Simulation summary

Within r2SCAN, monoclinic Bi2TeO6 in P21/c is found to have an E_hull of 27 meV atom⁻¹, an E_coh per atom of 3.89 eV per atom, a density of 7.30 g/cm³ and a DFT+SOC formation energy of -1.128 eV per atom.

Within r2SCAN+rVV10, Rb3Al2As3 in P21/m is found to have an E_hull of 0.0 meV atom⁻¹, an E_coh per atom of 3.11 eV per atom and a density of 3.83 g/cm³.

rhombohedral CuTi2P3O12 in R-3c was studied in r2SCAN, where its E_hull equals 13 meV atom⁻¹, its E_coh per atom equals 5.75 eV per atom and its density equals 3.33 g/cm³.

monoclinic NpInCl5 in C2/c was studied in r2SCAN+rVV10, where its E_hull equals 189 meV atom⁻¹, its E_coh per atom equals 3.84 eV per atom, its density equals 4.20 g/cm³ and its DFT+SOC formation energy equals -1.816 eV per atom.

Within r2SCAN+rVV10, monoclinic Pu2NBr3 in C2/m is found to have an E_hull of 0.0 meV atom⁻¹, an E_coh per atom of 4.65 eV per atom, a density of 7.88 g/cm³ and a DFT+SOC formation energy of -1.851 eV per atom.

Within r2SCAN, BaMg(CO3)2 in R-3c is found to have an E_hull of 1 meV atom⁻¹, an E_coh per atom of 5.93 eV per atom and a density of 3.83 g/cm³. As measured, BaMg(CO3)2 (norsethite) has a density of 3.837 g/cm³.

Within r2SCAN, cubic Be17Ca12O29 in F-43m is found to have an E_hull of 21 meV atom⁻¹, an E_coh per atom of 6.02 eV per atom and a density of 2.68 g/cm³.

Within r2SCAN+rVV10, orthorhombic SbI2Cl in Imm2 is found to have an E_hull of 39 meV atom⁻¹, an E_coh per atom of 2.32 eV per atom, a density of 4.43 g/cm³ and a DFT+SOC formation energy of -0.559 eV per atom.

Within r2SCAN, monoclinic IrInCa2O6 in P21/c is found to have an E_hull of 36 meV atom⁻¹, an E_coh per atom of 5.17 eV per atom, a density of 6.56 g/cm³ and a DFT+SOC formation energy of -2.112 eV per atom.

KCaTaS4 in P21/m was studied in r2SCAN+rVV10, where its E_hull equals 36 meV atom⁻¹, its E_coh per atom equals 5.01 eV per atom, its density equals 3.44 g/cm³ and its DFT+SOC formation energy equals -1.616 eV per atom.

Ra2ThTiO6 in Fm-3m was studied in r2SCAN, where its E_hull equals 67 meV atom⁻¹, its E_coh per atom equals 6.48 eV per atom, its density equals 8.64 g/cm³ and its DFT+SOC formation energy equals -3.424 eV per atom.

monoclinic IrZnBa3O6 in C2/c was studied in r2SCAN, where its E_hull equals 0.0 meV atom⁻¹, its E_coh per atom equals 5.07 eV per atom, its density equals 7.44 g/cm³ and its DFT+SOC formation energy equals -2.197 eV per atom.

Within r2SCAN+rVV10, monoclinic SnRbI2Br in P21/m is found to have an E_hull of 47 meV atom⁻¹, an E_coh per atom of 2.82 eV per atom, a density of 4.19 g/cm³ and a DFT+SOC formation energy of -1.070 eV per atom.

orthorhombic Na2PH in Cmcm was studied in r2SCAN, where its E_hull equals 0.0 meV atom⁻¹, its E_coh per atom equals 2.41 eV per atom and its density equals 1.61 g/cm³.

triclinic Pu3MgTl2O12 in P-1 was studied in r2SCAN+U, where its E_hull equals 200 meV atom⁻¹ and its density equals 7.24 g/cm³.

Within r2SCAN, RbNa2AuO2 in Pnnm is found to have an E_hull of 0.0 meV atom⁻¹, an E_coh per atom of 3.19 eV per atom, a density of 5.31 g/cm³ and a DFT+SOC formation energy of -1.190 eV per atom.

rhombohedral Ga3NaFr2F12 in R-3m was studied in r2SCAN, where its E_hull equals 0.0 meV atom⁻¹, its density equals 5.25 g/cm³ and its DFT+SOC formation energy equals -3.019 eV per atom.

Within r2SCAN, monoclinic CdMgP2O7 in C2 is found to have an E_hull of 0.0 meV atom⁻¹, an E_coh per atom of 5.13 eV per atom and a density of 4.11 g/cm³.

Within r2SCAN+rVV10, triclinic (H3O)Br·2H2O in P1 is found to have an E_hull of 21 meV atom⁻¹, an E_coh per atom of 3.36 eV per atom and a density of 1.99 g/cm³. As measured, HBr(H2O)3 (Aea2) has a density of 2.06 g/cm³ (single crystal, 211 K, X-ray density, X-ray diffraction).

Within r2SCAN+rVV10, tetragonal SnBaLi2Te4 in I-42m is found to have an E_hull of 2 meV atom⁻¹, an E_coh per atom of 3.43 eV per atom, a density of 4.88 g/cm³ and a DFT+SOC formation energy of -1.058 eV per atom.

Within r2SCAN+U+rVV10, TlCu2MnCl8 in P-1 is found to have an E_hull of 79 meV atom⁻¹, a density of 3.87 g/cm³ and a DFT+SOC formation energy of -0.925 eV per atom.

olivine-type lithium cobalt arsenate was studied in r2SCAN+U, where its E_hull equals 6 meV atom⁻¹ and its density equals 4.45 g/cm³.

Within r2SCAN, Ba4HfN4 in P-1 is found to have an E_hull of 17 meV atom⁻¹, an E_coh per atom of 4.78 eV per atom, a density of 6.47 g/cm³ and a DFT+SOC formation energy of -1.038 eV per atom.

orthorhombic Zr2MnNa5F15 in Cmcm was studied in r2SCAN+U, where its E_hull equals 5 meV atom⁻¹ and its density equals 3.53 g/cm³.

Within r2SCAN+rVV10, monoclinic C12H14Cl2N4Pd2 in P21/c is found to have an E_hull of 231 meV atom⁻¹, an E_coh per atom of 4.69 eV per atom and a density of 2.41 g/cm³.

orthorhombic NiEr2BaO5 in Immm was studied in r2SCAN+U (remark: 4f levels left out), where its E_hull equals 12 meV atom⁻¹, its density equals 8.43 g/cm³ and its total magnetic moment μ_tot excluding 4f electrons equals 0.00 μB per formula unit.

Within r2SCAN+rVV10, monoclinic Pu2UIn3Te6 in C2/m is found to have an E_hull of 64 meV atom⁻¹, an E_coh per atom of 3.91 eV per atom and a density of 7.32 g/cm³.

Within r2SCAN, triclinic AuAgBr2F3 in P-1 is found to have an E_hull of 50 meV atom⁻¹, an E_coh per atom of 2.50 eV per atom, a density of 5.74 g/cm³ and a DFT+SOC formation energy of -0.860 eV per atom.

tetragonal BiMg2Na2As in P4mm was studied in r2SCAN+rVV10, where its E_hull equals 26 meV atom⁻¹, its E_coh per atom equals 2.54 eV per atom, its density equals 4.11 g/cm³ and its DFT+SOC formation energy equals -0.616 eV per atom.

Sr3CaPtO6 in R-3c was studied in r2SCAN, where its E_hull equals 0.0 meV atom⁻¹, its E_coh per atom equals 5.31 eV per atom, its density equals 6.27 g/cm³ and its DFT+SOC formation energy equals -2.571 eV per atom.

Within r2SCAN+U, Rb2UI4F2 in C2/m is found to have an E_hull of 52 meV atom⁻¹ and a density of 4.46 g/cm³.

monoclinic PuPbLi2Se4 in P2/m was studied in r2SCAN, where its E_hull equals 42 meV atom⁻¹, its E_coh per atom equals 3.70 eV per atom, its density equals 6.58 g/cm³ and its DFT+SOC formation energy equals -1.263 eV per atom.